According to r2SCAN+rVV10 shifted to the HSE06 gap, Ag2SnTeS2 in Cmc21 has a refractive index along the a axis at 589 nm of 3.30, a real part of the refractive index for E ∥ b at 589 nm of 3.28 and an index of refraction along c at a wavelength of 589 nm of 3.20. At the r2SCAN+rVV10 level, Cl8HgReTl2 in P-1 shows a centroid of the occupied Re 5d PDOS (E_VBM = 0) of -3.06 eV, a number of 3p electrons per chlorine atom in filled states of 5.4 and a centroid of the occupied Cl 3p PDOS (E_VBM = 0) of -2.91 eV. According to r2SCAN, B2BeNa2O5 in C2/c (temperature: 600 K) has a cubic-to-harmonic force ratio in percent at classical thermal displacements of 20, a percent of heat-carrying phonon scattering due to four-phonon processes of 33 and a coherences' conductivity κ_C as a percentage of total lattice thermal conductivity of 40. At the HSE06 level, Bi substituting for Se (next to 3 Ga) in a sheet of GaAlSe2 (25% Bi) (remark: doubtful) shows a work function φ of 5.26 eV. According to HSE06, Cu4Te4Ti in I-42m has a theoretical minimum direct band gap of 1.84 eV, a theoretical E_g^SOC of 1.44 eV and a theoretical minimum direct band gap with spin-orbit coupling of 1.73 eV. According to r2SCAN, Au4InSb2Sn in I4/mmm has a free-carrier plasma energy without interband screening of 8.63 eV, a minimum unscreened plasma energy over polarizations of 8.15 eV, a lowest plasmon excitation energy of 10.13 eV, a LSPR quality factor −ε′/ε″ (λ = 633 nm) of 0.93, a fraction of incident sunlight absorbed by an opaque specimen of 16 % and a T_lum (film thickness 10 nm) of 14 %. At the HSE06 level, Ho3K3PaS8 in R-3m (remark: 4f levels left out) shows a theoretical band-gap energy of 1.85 eV. According to r2SCAN+rVV10, Ba2CdS5U in Cmc21 has a number of 5p electrons per barium atom in filled states of 6.0, a centroid of the occupied Ba 5p PDOS (E_VBM = 0) of -13.01 eV, a number of 4d electrons per cadmium atom in filled states of 10, a centroid of the occupied Cd 4d PDOS (E_VBM = 0) of -8.82 eV, a number of 6d electrons per uranium atom in filled states of 2.4 and a number of 5f electrons per uranium atom in filled states of 2.9. At the r2SCAN level, AlLaZn in Pnma shows a Zn–Al nearest-neighbor distance of 2.64 angstrom and a La–Zn nearest-neighbor distance of 3.15 angstrom. At the PBEsol level, InSnZr2 in P4/mmm shows an intrinsic resistivity at 300 K of 18.3 micro-ohm cm. According to r2SCAN, Li3PaRh2S6 in C2/m has a ΔE_f of -1.25 eV per atom. According to r2SCAN+D3(BJ), a nanosheet of GeNbTe4 in Cmc21 (1-layer) has a cleavage energy E_cl of 0.42 J m⁻². At the r2SCAN level, AlCd2O8Sc3 in R-3m (cell parameters taken from Zn2Sc3AlO8) shows a theoretical E_g^dir of 3.515 eV. According to r2SCAN, Ti2Fe2CoIrGa2 in P-4m2 has a Drude plasma energy ħΩ_p of 0.67 eV, an RMS Fermi velocity of 2.11 ×10⁵ m/s, a resistivity–mean free path product (ρλ) of 261 ×10⁻¹⁶ Ω m², a min. plasma freq. of 0.64 eV, a Drude plasma energy (maximum over directions) of 0.69 eV and a resistivity–mean free path product along the best axis of 240 ×10⁻¹⁶ Ω m². According to HSEsol, the Mg2SeTe(110) surface in P4/mmm (d_slab = 11.4 Å) has a surface EA of 3.90 eV. According to HSE06, the Au2S4SnSr(010) surface in I222 (d_slab = 7.6 Å) has a theoretical E_g^dir of 2.471 eV.